| compound | space group | functional | excess of the least direct gap over the band gap by DD-r2SCANH [eV] |
|---|---|---|---|
| orthorhombic PbO | - | DD-r2SCANH with spin-orbit coupling | 0.32 |
| KCuSe | P6_3/mmc, No. 194 | DD-r2SCANH with spin-orbit coupling | 0.00 |
| LiAgTe2F10 | P-1 | DD-r2SCANH with spin-orbit coupling | 0.03 |
| double perovskite Ba2MgWO6 | Fm-3m, No. 225 | DD-r2SCANH with spin-orbit coupling | 0.06 |